NaBrF2 (space group R-3m) was studied in PBEsol, where its unit cell volume (hexagonal axes) equals 221.2 Å³ and its number of atoms in the cell equals 12.

Within HSE06, RaPtBr3Cl3 (space group Cm) is found to have a unit-cell volume of 508.7 Å³, a number of formula units Z of 2 and a volume per atom of 31.80 Å³.

orthorhombic Co2 Ir6 Rh1 (space group Immm) was studied in MACE-MPA-0 (machine-learned potential), where its cell volume equals 247.2 Å³ and its number of formula units Z equals 2.

Within PBEsol, MgLa2TiO6 (space group P21/c) is found to have a volume of the unit cell (20 atoms) of 240.8 Å³.